Calculated properties

Formula; Space group; Method; Remark; Optical absorption coefficient α at 1064 nm [per μm]; Birefringence at 1064 nm; Refractive index at 1064 nm
NbTeI; R3m; an independent-particle absorption spectrum (r2SCAN+rVV10, shifted to G0W0's gap); on G0W0's gap; 0.00; 1.146; 4.06